Simulation summary

[r²SCAN] Pd3Au4Zn [C2/m, No. 12]: Pd-4d N(EF) per eV per Pd atom = 0.48, Au-5d N(EF) per eV per Au atom = 0.088, Zn-3d N(EF) per eV per Zn atom = 0.004
[r²SCAN] ScNiIr2B [P4/mmm, No. 123]: Sc-3d N(EF) per eV per Sc atom = 0.033, Ni-3d N(EF) per eV per Ni atom = 0.25, Ir-5d N(EF) per eV per Ir atom = 0.075, B-2p N(EF) per eV per B atom = 0.057
[r²SCAN] K2Zn3AlF12 [R-3m]: Zn-3d N(EF) per eV per Zn atom = 0.22, Al-3p N(EF) per eV per Al atom = 0.00, F-2p N(EF) per eV per F atom = 0.098
[r²SCAN+rVV10] Ba3In4Bi4 [Immm]: Ba-5d N(EF) per eV per Ba atom = 0.14, In-5s N(EF) per eV per In atom = 0.12, In-5p N(EF) per eV per In atom = 0.23, Bi-6s N(EF) per eV per Bi atom = 0.033, Bi-6p N(EF) per eV per Bi atom = 0.16
[r²SCAN] CaCoRhB2 [I-4m2, No. 119]: Ca-3d N(EF) per eV per Ca atom = 0.15, Co-3d N(EF) per eV per Co atom = 0.23, Rh-4d N(EF) per eV per Rh atom = 0.094, B-2p N(EF) per eV per B atom = 0.13
[r²SCAN] AgSeS [P2/m, No. 10]: Ag-4d N(EF) per eV per Ag atom = 0.20, Se-4p N(EF) per eV per Se atom = 0.53, S-3p N(EF) per eV per S atom = 0.61